DFT results

Formula	Space group	System	Method	Remark	Result
Hf₂Ti₂Al₃	P6/mmm, hexagonal	-	DFT-PBEsol	-	elastic constant C33 221.2 GPa; elastic constant C44 67.59 GPa; Poisson's ratio (Hill average) 0.204; longitudinal speed of sound in a polycrystal 5.698 km/s; transverse speed of sound in a polycrystal 3.474 km/s; elastic Debye temperature 439.6 K
Cs3Mo2O7Br	P63/mmc	-	DFT-r2SCAN	without LO-TO splitting	highest zone-center phonon frequency 962 cm-1
Rh₅Sn	C2/m, monoclinic	-	DFT-r2SCAN	-	formation energy -0.14 eV/atom
Sc₃O	P6₃/mcm, hexagonal	(101̄0) surface plane, terminated by ScO over Sc and, on the other side, terminated by Sc over Sc	DFT-r2SCAN	-	mean surface energy 1.38 J/m²; mean tensile surface stress averaged over directions 1.4 N/m
SiGe(110)/InGaP₂(112) [zincblende (110)] heterojunction, fit 2	-	-	r2SCAN+rVV10	not checked against measurements	valence offset (film less substrate) 0.55 eV; conduction offset (film less substrate) -0.15 eV
Na₃Pd	I4/mmm, tetragonal	-	DFT-r2SCAN	-	lowest optical phonon at the zone centre (negative if imaginary) 78.44 cm⁻¹
BaPdSi	P213	holes	HSE06 + SOC	-	Seebeck coefficient at 600 K (doping 1e+18 per cm³) 16 μV/K; Seebeck coefficient at 600 K (doping 1e+19 per cm³) 16 μV/K; Seebeck coefficient at 600 K (doping 1e+20 per cm³) 16 μV/K; Seebeck coefficient at 600 K (doping 1e+21 per cm³) 17 μV/K
ZrTiAs2	P63mc	-	DFT-r2SCAN	-	formation energy -1.20 eV/atom